First-principles data

Calculations on Mg4 Pd1 Sn2 (Cmmm, No. 65) with r²SCAN yield a plasma frequency of 5.37 eV, a rms Fermi velocity of 8.86 ×10⁵ m/s, a resistivity times mean free path of 15.8 ×10⁻¹⁶ Ω m², a lowest plasma frequency of 4.83 eV, a highest plasma frequency of 5.80 eV and a resistivity times mean free path along best axis of 13.2 ×10⁻¹⁶ Ω m². Calculations on B10 Gd3 Ni19 (C2/m, No. 12) with r²SCAN yield a plasma frequency of 2.02 eV, a rms Fermi velocity of 1.75 ×10⁵ m/s, a resistivity times mean free path of 22.9 ×10⁻¹⁶ Ω m², a lowest plasma frequency of 1.81 eV, a highest plasma frequency of 2.19 eV and a resistivity times mean free path along best axis of 20.1 ×10⁻¹⁶ Ω m².